First-principles data

compound  space group  case  theory  surface energy [J/m²]
La3SnS6  Cmc21  (131) surface  r2SCAN+rVV10  0.62
Pb2SnGeTe4  Cm  (11-2) surface  r2SCAN+rVV10  0.39